Calculations on a trigonal neodymium oxysulfide (01-11)/tetragonal AlGaAs2(100) [zincblende (110)] junction, lattice match 2 with r2SCAN+rVV10 yield a work of separation of 1.06 J/m2, a minimum atom–atom distance between film and substrate of 1.82 angstrom and an interfacial dipole of -1.97 eV.